| Compound | Symmetry | Theory | Remark | Result |
|---|---|---|---|---|
| InAg2Sb | Pmmm, no. 47 | DFT-r2SCAN | doubtful: it relaxed to a cell whose proportions differ from the given one's by over 8% | volume of the conventional unit cell (4 atoms) 93.00 Å³ |
| MoSi2-type Ti2Zn | - | SevenNet-l3i5 (machine-learned potential) | - | volume of the unit cell (6 atoms) 97.63 Å³ |